Computed values

Formula, Space group, Theory, Real part of the dielectric constant at a wavelength of 633 nm, Imaginary permittivity ε″ at 633 nm
Ba3Mg4Pd4, Immm, DFT-r2SCAN, -4.3, 13
Rh3Ge2, Cmcm, DFT-r2SCAN, 4.0, 22
LaPd7Cu5, "Imm2, orthorhombic", DFT-r2SCAN, -3.0, 20
Ba4Mg3Al, "P4/mmm, tetragonal", DFT-r2SCAN, -2.3, 14